rhombohedral BaAgIn2 (R3m) / GGA-PBEsol / cell volume (hexagonal axes) 358.8 Å³ / number of atoms in the cell 12
1T-HfTe2 (P-3m1) / GGA-PBE / cell volume 98.85 Å³ / number of formula units Z 1
monoclinic Nb6GeC3 (P21/m) / r²SCAN / cell volume 285.2 Å³ / number of atoms in the cell 20
tetragonal TlBa2O3Br (P4/nmm) / r²SCAN / cell volume (14 atoms) 296.2 Å³ / volume per atom 21.16 Å³
Hg4SSe2Te (Cmmm) / HSE / cell volume 384.9 Å³ / number of atoms in the cell 16
tetragonal gallium(III) selenide (I41md) / DFT-LDA / cell volume (Z = 4) 540.4 Å³
trigonal InAl5P6 (P3m1) / GGA-PBEsol / cell volume 254.7 Å³ / number of atoms in the cell 12
wurtzite InN (P63mc) / PBE+D3(BJ) / cell volume (4 atoms) 63.02 Å³